PET-OMAD-S (machine-learned potential) predicts that VB2 [Cmmm] has a unit-cell volume (6 atoms) of 45.97 Å³.
PET-OMat-S (machine-learned potential) gives MoMnO4 [Cmmm] (remark: doubtful: it relaxed to a cell whose proportions differ from the given one's by over 8%) a unit-cell volume of 133.5 Å³ and a number of atoms in the cell of 12.
optB88-vdW gives SnGe2 [Imm2] a unit-cell volume (Z = 4) of 338.0 Å³ and a volume per atom of 28.17 Å³.
HSE06 gives Ti2Nb [I4/mmm] a unit-cell volume of 104.0 Å³, a number of atoms in the cell of 6 and a volume per atom of 17.34 Å³.
HISS predicts that LiZn2InSe4 [I-42m] has a unit-cell volume of 385.6 Å³ and a number of atoms in the cell of 16.
WC gives Sn2GePb [Pm] a unit-cell volume (Z = 4) of 541.4 Å³ and a volume per atom of 33.84 Å³.
r2SCAN gives CsNa2H2F [Immm] a unit-cell volume of 223.1 Å³ and a number of formula units Z of 2.
PBEsol gives W3Mo [P4/nmm] a unit-cell volume of 124.8 Å³ and a number of formula units Z of 2.
PBEsol predicts that MoGaSb [I4mm] has a unit-cell volume of 101.5 Å³ and a number of formula units Z of 2.
PBEsol gives hexagonal tungsten trioxide [P6/mmm] a unit-cell volume of 181.0 Å³, a number of atoms in the cell of 12 and a volume per atom of 15.08 Å³.
r2SCAN predicts that SiSn [I-4] has a unit-cell volume of 536.6 Å³ and a number of atoms in the cell of 20.
r2SCAN gives Sr4Pd4Al [P4_2/n] a unit-cell volume of 487.6 Å³ and a number of formula units Z of 2.
r2SCAN+U+rVV10 gives CoSn2O2F3 [P21/c] a unit-cell volume (64 atoms) of 906.9 Å³.
r2SCAN gives Mo4Au [Fmmm] a unit-cell volume of 320.2 Å³, a number of atoms in the cell of 20 and a volume per atom of 16.01 Å³.
r2SCAN gives Li4Fe3GaO8 [R-3m] a unit-cell volume (hexagonal axes, 48 atoms) of 432.5 Å³.
HSE06 predicts that Cs3NaS2 [P-4m2] has a unit-cell volume of 244.8 Å³, a number of atoms in the cell of 6 and a volume per atom of 40.79 Å³.